| formula | symmetry | theory | volume [Å³/atom] |
|---|---|---|---|
| orthorhombic InLaCa2S4 | No. 65 | PET-OMat-S+D3(BJ) (machine-learned potential) | 25.1 |
| Cu2Mn3Te4 | I-42m | r²SCANh | 26.6 |